Simulation summary

| compound | symmetry | case | measured | theory | remark | result |
|---|---|---|---|---|---|---|
| Rb₃LaCl₆ | C2/m | - | - | DFT-HSE06 | - | computed VBM–CBM gap 6.36 eV |
| C₃H₇KN₈O₄ | P1̄ | - | - | r2SCAN+rVV10 | - | hole effective mass at 8° from the b axis 3.5 m_e; hole effective mass at 4° from the a axis 7.8 m_e |
| LaPd5 | P6/mmm | - | - | DFT-PBEsol | - | net spin moment 0.00 μB/atom |
| PbInGaF₆ | P312 | - | - | DFT-r2SCAN | - | main component Vzz of the EFG tensor at Ga 0.88 ×10²¹ V/m²; gallium electric field gradient (EFG) asymmetry parameter 0.00; modulus of the gallium nuclear quadrupole coupling e²Qq/h 3.64 MHz; highest nuclear quadrupole resonance frequency of gallium 1.82 MHz; main component Vzz of the EFG tensor at F 8.12 ×10²¹ V/m²; fluorine electric field gradient (EFG) asymmetry parameter 0.51 |
| LaZnPO | P4/nmm | (101) face, 7.3 Å film | - | AM05 | - | conduction band minimum below the vacuum level 1.62 eV |
| Ca6HfS8 | Fm-3m | at 600 K | - | DFT-r2SCAN | - | phonon frequency at 50% of cumulative κ_lat (grain size 100 nm) 89 cm⁻¹; phonon frequency at 90% of cumulative κ_lat (grain size 100 nm) 202 cm⁻¹ |
| Sr₂Sb₂O₂Se₃ | C2/m | - | - | OFR2 | - | E_f -1.58 eV atom⁻¹ |
| CaZnPb | P6₃mc | at 0.5 GPa | - | DFT-HSE06 | - | lowest Γ-point phonon frequency excluding acoustic modes (imaginary reported as negative) 67.67 cm⁻¹ |
| CaAl₂Te₄ | I422 | - | - | G0W0 with spin-orbit coupling | - | computed VBM–CBM gap 2.40 eV |
| KHgBr₃ | Pm3̄m | - | KHgBr3 (phase not stated): formation enthalpy = -550.2 kJ/mol | DFT-HSE06 | - | E_f -1.06 eV atom⁻¹ |
| PdGeS₄ | P2/m | - | - | MS1 | doubtful: it includes the strain energy of another functional's geometry | E_f -0.26 eV atom⁻¹ |
| tetragonal TiSb₂(110) on an orthorhombic InSbS₃(001) substrate | - | - | - | r2SCAN+rVV10 | this method failed a lab check: work of separation | ideal work of separation (W_sep) 0.88 J m⁻² |
| Ba₃Ga₂N₄ | Pnna | electrons as charge carriers | - | HSE06 + spin-orbit coupling | - | maximum power factor divided by relaxation time at 300 K 2.6 ×10¹⁰ W/(m K² s); maximum power factor divided by relaxation time at 600 K 6.9 ×10¹⁰ W/(m K² s); maximum power factor divided by relaxation time at 900 K 12 ×10¹⁰ W/(m K² s) |
| Ni₆Ga₈Si | R3̄ | - | - | DFT-r2SCAN | metallic, and in good metals electrons carry most of the heat | Pugh's ratio B/G 1.84; longitudinal speed of sound 5.75 km s⁻¹; transverse sound velocity 3.22 km s⁻¹; Debye velocity 3.59 km s⁻¹; Debye temp. 450 K; κph,min 1.2 W/(m·K) |
| tricalcium aluminate | I4/mmm | La_Ca, site 4e at 0 0 0.18 | - | r2SCAN with HSE06 band edges | - | emission FWHM at 300 K for hole capture in charge state 0 0.79 eV |
| Fe₅Si | P3̄m1 | (101̄0) face, terminated by 2 Fe over FeSi | - | DFT-r2SCAN | - | azimuthally averaged tensile surface stress 2.1 N/m |